Calculated properties

r²SCAN+U, quasi-harmonic to first order, at constant pressure, with the electrons' part, if any predicts that Gd2Cu(SO4)2(TeO3)2 (P-1) has a r2SCAN+U isobaric heat capacity at 300 K of 378 J/(mol K).